fcc Ag (111)/orthorhombic Ag3Sn (100) stack by r2SCAN+rVV10 -> work per unit area to separate the interface into two free surfaces 2.10 J/m², minimum interfacial distance 2.89 Å, CPD -0.27 eV
AgAl8 [I4/mmm, #139] by r²SCAN -> Fermi-level density of states 0.32 per eV per atom
K2ThF6 [P-62m, #189] by r²SCAN -> bulk elastic modulus 50 GPa
amorphous tin germanium gallium oxide (Sn0.79Ge0.16Ga0.05O1.975) by r2SCAN+rVV10 (remark: a learned potential made the glass) -> mass density ρ_m 6.18 g/cc